First-principles data

DFT-r2SCAN run on NiPd2Al2Si (P2_12_12_1, #19), neutral Ni vacancy (V_{Ni}), Ni-rich finished: defect formation energy = 1.37 eV
DFT-r2SCAN run on Hf3Se (Cmcm, #63) finished: heat of formation = -0.64 eV/atom
r²SCAN+SOC run on Ba(OH)Br·2H2O (P4/nmm), electrons finished: thermoelectric power at 600 K and a carrier density of 1e+18 cm⁻³ = -557 μV/K, thermoelectric power at 600 K and a carrier density of 1e+19 cm⁻³ = -359 μV/K, thermoelectric power at 600 K and a carrier density of 1e+20 cm⁻³ = -168 μV/K, thermoelectric power at 600 K and a carrier density of 1e+21 cm⁻³ = -40 μV/K
DFT-r2SCAN run on V6CS2 (C2/m) finished: second-order elastic constant C11 = 287 GPa, second-order elastic constant C12 = 153 GPa, second-order elastic constant C13 = 141 GPa, second-order elastic constant C22 = 363 GPa, second-order elastic constant C23 = 128 GPa, second-order elastic constant C33 = 441 GPa
DFT-r2SCAN run on YTiIr2Al (I-4m2, #119) finished: Im ε_inter at ħω = 0.5 eV = 38, Im ε_inter at ħω = 0.75 eV = 60, Im ε_inter at ħω = 1 eV = 32, Im ε_inter at ħω = 1.25 eV = 23, Im ε_inter at ħω = 1.5 eV = 18, Im ε_inter at ħω = 2 eV = 16
r²SCAN+rVV10 with HSE06 band edges run on film of SnO2(101) on hexagonal MoS2(0001) finished: valence band lineup (SnO2 measured from MoS2) = -2.50 eV, conduction band lineup (SnO2 measured from MoS2) = -1.09 eV
DFT-r2SCAN run on α-MoSi2 (I4/mmm), dilute Hf solute (remark: it replaces Mo; with a chemical potential of -1.41 eV for the replaced atom) finished: solution energy relative to the elemental solute = -0.06 eV
DFT-r2SCAN run on Ba2ZnSi (P2_1/m, #11) finished: N(E_F) = 0.30 per eV per atom
DFT-r2SCAN run on TaMnFeCo (F-43m) finished: mean atomic volume = 12.9 Å³ per atom
r²SCAN+rVV10 run on Cs2AgHgBr5 (Cmc2_1, #36) finished: mean Bader atomic volume of cesium = 37.6 Å^3, mean Bader atomic volume of silver = 25.0 Å^3, mean Bader atomic volume of mercury = 22.2 Å^3, mean Bader atomic volume of bromine = 38.6 Å^3
AM05 run on cadmium stannate (Cd2SnO4) (Fddd, #70) (remark: doubtful: it includes the strain energy of another functional's geometry) finished: heat of formation = -1.14 eV/atom
r²SCAN shifted to the HSE06 gap run on TlHF2 (I4/mcm, #140) finished: direct-transition absorption onset at α = 1 × 10⁴ cm⁻¹ = 4.84 eV, calculated absorption onset relative to the band gap = 0.24 eV, direct-transition absorption onset at α = 10 × 10⁴ cm⁻¹ = 5.42 eV, absorption coefficient at 589 nm from direct transitions = 0.00 per μm, ideal solar cell efficiency for a 0.5 μm thick absorber with direct absorption only = 0.0 %
optB88-vdW run on SrVF6 (R-3m, #166), no spin (remark: doubtful: it includes the strain energy of another functional's geometry) finished: energy difference E − E_FM (reference initialized as FM) = 324.1 meV per V atom
r²SCAN+U run on Sr3TiV2O9 (C2, #5) finished: d_NN(V–O) = 1.84 Å, d_NN(Ti–O) = 1.90 Å, d_NN(Sr–O) = 2.69 Å
r²SCAN+rVV10 run on PdCoO2(0001) on a ScPt3(111) substrate finished: work of separation (WoS) = 4.79 J m-2, shortest distance across the interface = 2.74 Å, contact potential V_c = -0.39 eV
r²SCAN+rVV10 run on C8H7KS2 (P2_1/c, #14) finished: calculated band gap of the monolayer = 2.01 eV, calculated monolayer direct band gap = 2.03 eV
DFT-r2SCAN run on AuIrS2 (P6_3/mmc, #194) finished: strongest infrared line wavenumber = 409 cm^-1, band strength A of the most intense IR absorption = 10.8 km/mol, total infrared intensity = 24.7 km/mol, highest longitudinal-optic (LO) polar mode frequency = 410 cm^-1
DFT-r2SCAN run on Zn2PbGeAs4 (I-4, #82) finished: shear modulus of elasticity = 35 GPa, Young's modulus = 88 GPa
r²SCAN+U run on FeAlTeO6 (P-31c, #163) finished: T_N = 62 K, mean-field transition temperature T_MF = 79 K, θ_CW = -76 K, magnon bandwidth = 8.2 meV, largest spin-wave velocity = 5.3 km s⁻¹, lowest spin-wave speed c_min = 4.1 km s⁻¹
r²SCAN shifted to the HSE06 gap run on CaTaNbO6 (P-31c) finished: n_⊥c (λ = 589 nm) = 2.13, RI at 589 nm (along c) = 1.96
PET-OMAD-S (machine-learned potential) run on BaCu2O2 (I41/amd), +3% biaxial strain in the (110) plane, other dimensions held finished: elastic strain energy = 14.95 meV/atom, mean in-plane stress σ_∥ (positive = tensile) = 4.549 GPa
r²SCAN with HSE06 band edges run on ScPd on a F-terminated diamond(100) substrate (remark: this method failed its lab check) finished: electron Schottky barrier = 0.41 eV, hole Schottky barrier = 4.89 eV
DFT-r2SCAN run on Ir5Pt4 (I4/mmm, #139) finished: calculated electronic band gap = 0.00 eV
r²SCAN+rVV10 run on NaSn2SbCl8 (P2/m, #10) finished: number of electrons in occupied 5s states per Sn atom = 1.9, VBM-referenced center of mass of the occupied Sn 5s partial DOS = -5.11 eV, number of electrons in occupied 5p states per Sn atom = 1.3, number of electrons in occupied 5s states per Sb atom = 2.0, VBM-referenced center of mass of the occupied Sb 5s partial DOS = -7.98 eV, number of electrons in occupied 5p states per Sb atom = 1.9
DFT-r2SCAN run on YMgGe (I4/mmm) finished: optical dielectric constant (real part, 633 nm) = 6.0, ε_2 at 633 nm = 13
DFT-r2SCAN run on Ti8PdCu3 (P4/mmm) finished: electric field gradient V_zz at Pd = -2.55 ×10²¹ V/m², asymmetry parameter of the electric field gradient at Pd = 0.00, size of the Pd NMR quadrupolar coupling C_Q = 40.6 MHz, highest pure quadrupole resonance frequency of palladium = 12.2 MHz
DFT-r2SCAN run on YTaPd2Sn2 (Pmn21) finished: energy above hull (E_hull) = 45 meV/atom, cohesive energy E_c = 5.10 eV/atom, mass per unit volume = 9.17 g cm⁻³, SOC-corrected formation energy = -0.631 eV/atom
r²SCAN+SOC run on Sr2Ca2BiSbO (I4mm), electrons (remark: The undoped crystal's own electrons and holes change the coefficient by 10 μV/K or more up to 10¹⁸ per cm³ at 900 K, and the second set's often at heavier doping and lower temperature too. Those values hang on the gap, and on giving electrons and holes the same relaxation time. r2SCAN usually makes a gap too narrow. HSE06 gives these bands a gap of 0.90 eV) finished: thermoelectric power at room temperature and a carrier density of 1e+18 cm⁻³ = -329 μV/K, thermoelectric power at room temperature and a carrier density of 1e+19 cm⁻³ = -149 μV/K, thermoelectric power at room temperature and a carrier density of 1e+20 cm⁻³ = -44 μV/K
DFT-r2SCAN run on a-Si0.6Ti0.4O2/GaN gate stack (remark: a learned potential made the glass) finished: gate dielectric density = 2.410 g cm⁻³, high-frequency dielectric constant of the insulator = 2.713
r²SCAN shifted to the HSE06 gap run on K3EuGe2O7 (P6_3/mmc, #194) finished: n_⊥c (λ = 589 nm) = 1.60, RI at 589 nm (along c) = 1.61
HSE06+D3(BJ) run on NbW2S5Te (Cm, #8), As at the S position (As_{S}) (site 2 of 5), 20% As finished: DOS near E_F (about ±0.4 eV) = 0.325 states/eV per atom
DFT-r2SCAN run on YScV2O8 (I-4m2) finished: conduction-band effective mass = 1.20 m0